{"formula": "C18H14Cl2N2Pd", "sg": "C2/c", "xc": "r2SCAN+rVV10", "mean Bader basin volume (N) [Å³]": 11.6, "mean Bader basin volume (H) [Å³]": 6.2, "mean Bader basin volume (Pd) [Å³]": 18.3, "mean Bader basin volume (C) [Å³]": 10.8, "mean Bader basin volume (Cl) [Å³]": 31.2}
{"formula": "tetragonal Sc3ZnAl2", "sg": "#123", "case": "ε_biax = +1.5% in the (110) plane", "xc": "DFT-LDA", "volume [Å³/atom]": 18.3}
{"formula": "orthorhombic ZrTiO4", "sg": "#47", "case": "uniaxial strain ε = +2.4% along [010]", "xc": "DFT-LDA", "hole mass (harmonic mean over directions) [m_e]": 2.562}
{"formula": "Pm-3m YbHg(110) on I-42m Cu2ZnGeS4(110), fit 2", "xc": "r2SCAN+rVV10", "shortest distance across [Å]": 2.58, "interface dipole [eV]": -1.76}
{"formula": "triclinic GaPSeS3", "sg": "#1", "case": "S self-interstitial (S_i), at the defect's most favorable μ limit", "xc": "r2SCAN with HSE06 band edges", "remark": "further charges may be stable", "formation energy with Fermi level at valence band top (charge 0) [eV]": 1.32}
{"formula": "triclinic YPSe3S", "sg": "#2", "xc": "r2SCAN+rVV10 shifted to the HSE06 gap", "refractive index at 589 nm (at 19° from c)": 2.57, "refractive index at 589 nm (at 13° from b)": 2.59, "refractive index at 589 nm (at 20° from a)": 2.78}
{"formula": "orthorhombic Sr3AlSb3", "sg": "#64", "xc": "r2SCAN+rVV10 and r2SCAN", "electron Frohlich coupling": 0.850, "electron polaron binding [meV]": 17, "electron polaron mass [m_e]": 0.52, "hole Frohlich coupling": 0.961, "hole polaron binding [meV]": 19, "hole polaron mass [m_e]": 0.60}
{"formula": "tetragonal MgCd4S5", "sg": "#82", "case": "Mg on the Cd site (Mg_Cd), at the defect's most favorable μ limit", "xc": "r2SCAN+rVV10 with HSE06 band edges", "formation energy with Fermi level at valence band top (charge +2) [eV]": 0.58, "formation energy with Fermi level at valence band top (charge 0) [eV]": 0.08}
{"formula": "hexagonal HgVSe2", "sg": "#194", "xc": "r2SCAN+rVV10", "volume [Å³/atom]": 22.4}
{"formula": "tetragonal Sc2MgGeC", "sg": "#123", "xc": "r2SCAN meta-GGA", "absorption of a small sphere in water (400 to 700 nm) [μm²/μm³]": 11, "absorption of a small sphere in water (700 to 1350 nm) [μm²/μm³]": 4.1}
{"formula": "rhombohedral Rb8In27Sb19", "sg": "#160", "xc": "r2SCAN+rVV10", "formation energy [eV/atom]": -0.33}
{"formula": "cubic Sc2O", "sg": "#227", "xc": "r2SCAN meta-GGA", "formation energy [eV/atom]": -2.06}
{"formula": "amorphous Ti30Nb27Zr24Si19 oxide", "xc": "r2SCAN+rVV10", "remark": "a learned potential made the glass", "density [g/cm³]": 4.187, "Young's modulus [GPa]": 94.019, "mean coordination of the cations": 5.476, "mean bond length [Å]": 1.952, "formation energy [eV/atom]": -3.171}
{"formula": "I4/mmm HfH2(101) on C2/m In2Ge2O7(111)", "xc": "r2SCAN+rVV10", "remark": "this method failed a lab check: work of separation", "work of separation [J/m²]": 2.56}
{"formula": "orthorhombic Hf2TiZr6Ag3", "sg": "#65", "xc": "r2SCAN meta-GGA", "lowest optical phonon at the zone centre (negative if imaginary) [cm⁻¹]": 84.03}
{"formula": "rhombohedral Ge3Ir2Te3", "sg": "#148", "xc": "r2SCAN meta-GGA", "electrons per atom (filled shells, Ge 4s)": 1.6, "band centre from the valence band top (filled shells, Ge 4s) [eV]": -8.49, "electrons per atom (filled shells, Ge 4p)": 2.5, "band centre from the valence band top (filled shells, Ge 4p) [eV]": -3.52, "electrons per atom (filled shells, Ir 5d)": 8.0, "band centre from the valence band top (filled shells, Ir 5d) [eV]": -3.20}
{"formula": "monoclinic Y4RuIr", "sg": "#15", "xc": "r2SCAN meta-GGA", "shear modulus [GPa]": 23.8, "Young's modulus [GPa]": 63.7, "Poisson ratio": 0.34, "density [g/cm³]": 7.14, "hydrostatic bulk modulus [GPa]": 66.0, "universal anisotropy index": 1.2}
{"formula": "MgHgSe2", "sg": "P3m1", "xc": "DD-RSH-CAM", "calculated smallest direct gap [eV]": 1.321}
{"formula": "Sr4TeSe3", "sg": "P4/mmm", "xc": "MS-PBEl", "hole mass (harmonic mean over directions) [m_e]": 0.450}
{"formula": "Zn4Sb2S", "sg": "I4/mmm", "xc": "DFT (PBEsol)", "volume [Å³/atom]": 21.6}
{"formula": "chalcopyrite AgAlS2", "sg": "I-42d", "case": "F on S's site", "xc": "HSE06 hybrid DFT", "transition level above valence band (+1/-1) [eV]": 2.36, "transition level below conduction band (+1/-1) [eV]": 0.79}
{"formula": "monoclinic Na2UO2Se2", "sg": "#12", "xc": "r2SCAN meta-GGA", "highest phonon frequency [cm-1]": 834, "highest longitudinal phonon frequency at gamma [cm-1]": 820, "mean phonon frequency [cm-1]": 203, "Debye temperature of the mean phonon frequency [K]": 389, "widest phonon gap [cm-1]": 400, "zero point energy [meV/atom]": 37.7}
{"formula": "ZrAgSi", "sg": "P-6m2", "xc": "r2SCAN meta-GGA", "volume [Å³/atom]": 17.5}
{"formula": "monoclinic K2CdP2O7", "sg": "#15", "case": "at T = 300 K", "xc": "r2SCAN meta-GGA", "cubic forces at classical thermal displacements percent of harmonic": 15}
{"formula": "triclinic Tb2Cu(SO4)2(TeO3)2", "sg": "#2", "case": "at T = 600 K", "xc": "r2SCAN meta-GGA", "cubic forces at classical thermal displacements percent of harmonic": 19, "four phonon percent of heat carrying phonons scattering": 25, "tunnelling percent of conductivity": 33}
{"formula": "(111)-oriented orthorhombic Mg2(BO3)F surface", "sg": "#62", "case": "half a plane of Mg2B2O6 termination above F", "xc": "r2SCAN meta-GGA", "filled surface states above valence top [eV]": 0.40, "empty surface states below conduction bottom [eV]": 0.69, "tensile surface stress averaged over directions [N/m]": 0.2}
{"formula": "HfTiRh2", "sg": "P4/mmm", "xc": "r2SCAN meta-GGA", "field gradient Vzz (Hf) [×10²¹ V/m²]": -13.1, "field gradient's asymmetry (Hf)": 0.00, "quadrupole coupling size (Hf) [MHz]": 1065, "highest NQR line (Hf) [MHz]": 228, "field gradient Vzz (Ti) [×10²¹ V/m²]": 1.09, "field gradient's asymmetry (Ti)": 0.00}
{"formula": "P-4m2 Ga2AsP(112) [zincblende (110)] on I-42d ZnGeAs2(110), fit 2", "xc": "r2SCAN+rVV10", "work of separation [J/m²]": 1.75, "shortest distance across [Å]": 2.34, "interface dipole [eV]": -0.02}
{"formula": "monoclinic CuGaTiTe3", "sg": "#11", "xc": "r2SCAN+rVV10", "plasma frequency [eV]": 0.52, "rms Fermi velocity [×10⁵ m/s]": 1.66, "resistivity times mean free path [×10⁻¹⁶ Ω m²]": 342, "lowest plasma frequency [eV]": 0.27, "highest plasma frequency [eV]": 0.74, "resistivity times mean free path along best axis [×10⁻¹⁶ Ω m²]": 184}
{"formula": "tetragonal NaAmO2", "sg": "#141", "xc": "r2SCAN meta-GGA", "colour CIELAB (L*)": 31, "colour CIELAB (a*)": -6, "colour CIELAB (b*)": -14, "colour CIELAB (C*)": 15}
{"formula": "Fe(110) deposited on MoB(112)", "xc": "r2SCAN+rVV10", "work of separation [J/m²]": 4.59, "work of adhesion (at most twice the metal's surface energy) [J/m²]": 4.59, "contact angle [degrees]": 52, "spacing [Å]": 1.65}
{"formula": "Li2MnS3", "sg": "C2/m", "xc": "r2SCAN meta-GGA", "net magnetic moment [μB/atom]": 0.00}